First-principles data

DFT (r2SCAN) predicts that FeSn in Pmma, orthorhombic has a saturation magnetic polarisation J_s of 0.80 T and a spin polarization of the density of states at the Fermi level of -19 %. DFT (r2SCAN) predicts that ZrTa3Ru4 in Pmmm, orthorhombic has a saturation magnetic polarisation J_s of 0.12 T and a spin polarization of the density of states at the Fermi level of 31 %. r2SCAN+U gives MoO2 in Pnma, orthorhombic a saturation magnetic polarisation J_s of 0.65 T and a spin polarization of the density of states at the Fermi level of 100 %. DFT (r2SCAN) gives Rb2NaCaF6 in Fm-3m, cubic a saturation magnetic polarisation J_s of 0.067 T and a spin polarization of the density of states at the Fermi level of -100 %. DFT (r2SCAN) predicts that WMnFe4 in F-43m, cubic has a saturation magnetic polarisation J_s of 1.87 T and a spin polarization of the density of states at the Fermi level of 4 %. DFT (r2SCAN) gives CaY2 in I4/mmm, tetragonal a saturation magnetic polarisation J_s of 0.075 T and a spin polarization of the density of states at the Fermi level of -28 %. DFT (r2SCAN) gives Ca6Al3Si8N18 in P1, triclinic a saturation magnetic polarisation J_s of 0.028 T. DFT (r2SCAN) gives MgHfCo4 in F-43m, cubic a saturation magnetic polarisation J_s of 0.79 T and a spin polarization of the density of states at the Fermi level of -62 %. DFT (r2SCAN) gives Hf2Fe12P7 in P-6, hexagonal a saturation magnetic polarisation J_s of 0.015 T and a spin polarization of the density of states at the Fermi level of -55 %. DFT (r2SCAN) gives NpRu2 in Fd-3m a saturation magnetic polarisation J_s of 0.52 T and a spin polarization of the density of states at the Fermi level of 45 %. DFT (r2SCAN) predicts that Ni2PdPt8 in C2/m has a saturation magnetic polarisation J_s of 0.32 T and a spin polarization of the density of states at the Fermi level of -21 %. r2SCAN+rVV10 predicts that NaNiPaTe3 in P21/m, monoclinic has a saturation magnetic polarisation J_s of 0.006 T and a spin polarization of the density of states at the Fermi level of 69 %. r2SCAN+rVV10 predicts that MnSnTe4 in P2/m, monoclinic has a saturation magnetic polarisation J_s of 0.20 T and a spin polarization of the density of states at the Fermi level of 36 %. DFT (r2SCAN) predicts that Ni2FeGe in F-43m has a saturation magnetic polarisation J_s of 0.81 T and a spin polarization of the density of states at the Fermi level of -6 %. DFT (r2SCAN) gives chlorothionite K2Cu(SO4)Cl2 a saturation magnetic polarisation J_s of 0.061 T. DFT (r2SCAN) predicts that TiTaMn2Ir2Al2 in P-4m2, tetragonal has a saturation magnetic polarisation J_s of 0.11 T and a spin polarization of the density of states at the Fermi level of -96 %.